BaSrZrRuO6 in F-43m was studied in revPBE (remark: another spin order may be lower), where its magnetic moment per formula unit equals 1.99 μB. BaPd2Si2 in I4/mmm was studied in DFT-PBE, where its magnetic moment equals 0.00 μB/formula unit. Within DFT-HSE06, Ag2HgSiO4 in Fmm2 is found to have a magnetic moment of 0.00 μB per formula unit. Within r²SCANh, rock-salt GaN in Fm-3m is found to have a total spin moment of 0.00 μB per formula unit. Within r²SCAN+rVV10, NaTlB2S6 in P1 is found to have a magnetic moment per formula unit of 0.00 μB. Within DFT-HSE06, Sc2Ti2O5Se2 in I4/mmm is found to have a net magnetic moment of 0.00 μB per formula unit. Within DFT-r2SCAN, InZr2SbO8 in C2/m is found to have a magnetic moment per formula unit of 0.00 μB. Within DFT-r2SCAN, TiNi15Al4 in P4/mmm is found to have a net moment per formula unit of 3.44 μB. Within DFT-HSE06, AgScSe2 in P2_12_12_1 is found to have a magnetic moment of 0.00 μB/formula unit. TiMo4As4 in Cm was studied in DFT-r2SCAN, where its net moment equals 0.00 μB/formula unit. Within r²SCAN+U, NaCrTiO4 in Pnma is found to have a magnetic moment of 0.00 μB/formula unit. Within DFT-HSE06, Cd2Zn4(NH2)3F9 in P2_1 is found to have a magnetic moment of 0.00 μB per formula unit.